Computed values

[r2SCAN] NaCa2SbH2 in Cmcm: conventional cell volume (Z = 4) = 514.6 Å³
[PET-OMat-S+D3(BJ) (machine-learned potential)] cubic PbTiO3: unit cell volume (5 atoms) = 61.35 Å³